TiRuP in Pnma, no. 62 was studied in r2SCAN+rVV10, where its net moment per formula unit equals 0.00 μB.

Within LDA, NiSnO2(OH)2 in P21 is found to have a net moment per formula unit of 0.00 μB.

Within r2SCAN+rVV10, Ca3PdO4 in Immm, no. 71 is found to have a net moment per formula unit of 0.00 μB.

Pt5Al3 in Pbam, no. 55 was studied in PBE, where its net moment per formula unit equals 0.00 μB.

Ce3GeO8 in I-42m, no. 121 was studied in r²SCAN, where its net moment per formula unit equals 0.00 μB.

Sc2Ti3Mn3P4 in Pmm2 was studied in r²SCAN (remark: doubtful; another spin order may be lower), where its net moment per formula unit equals 6.64 μB.

Within PBE0, (OF2)(PF5) in Pm is found to have a net moment per formula unit of 0.00 μB.

ScRu2Be2 in P4/mbm, no. 127 was studied in r²SCAN, where its net moment per formula unit equals 0.00 μB.

Mn3Fe2Co in Cmm2, no. 35 was studied in PBEsol (remark: another spin order may be lower), where its net moment per formula unit equals 8.58 μB.

Within AM05+SOC, Ag2Pd2Ni in P2/m, no. 10 (remark: another spin order may be lower) is found to have a net moment per formula unit of 0.67 μB.

Within r²SCAN, Co5Ni2Ga in Amm2, no. 38 is found to have a net moment per formula unit of 9.70 μB.

Within r²SCAN, K3CrMn2P3 in Cmme is found to have a net moment per formula unit of 0.00 μB.

Cu2CoScO5 in Cc, no. 9 was studied in r2SCAN+U, where its net moment per formula unit equals 0.00 μB.

Within r2SCAN+rVV10, sulvanite Cu3NbTe4 is found to have a net moment per formula unit of 0.00 μB.

CsTbS2 in P6_3/mmc, no. 194 was studied in HSE06 (remark: other calculations of this phase find no net moment), where its net moment per formula unit equals 6.0 μB.

BaY2BeO5 in I4/mcm was studied in r²SCAN, where its net moment per formula unit equals 0.00 μB.

Cs2SrCeCl6 in R-3m was studied in r²SCAN, where its net moment per formula unit equals 1.91 μB.

Within r²SCAN, TaCoNiRu in Pmmm, no. 47 is found to have a net moment per formula unit of 1.51 μB.

CuCoNi in I4mm, no. 107 was studied in r²SCAN (remark: another spin order may be lower), where its net moment per formula unit equals 2.41 μB.

Ca2ZrTeO6 in R3, no. 146 was studied in r²SCAN, where its net moment per formula unit equals 0.00 μB.

FeVMoO7 in P-1, no. 2 was studied in r2SCAN+U, where its net moment per formula unit equals 0.00 μB.

Within r²SCAN, Co2MnSi in P4/mmm, no. 123 is found to have a net moment per formula unit of 5.0 μB.

Within r²SCAN, Na2Rh12Sb7 in P-6 is found to have a net moment per formula unit of 0.00 μB.

Within r²SCAN, TlBi2 in Cmmm is found to have a net moment per formula unit of 0.00 μB.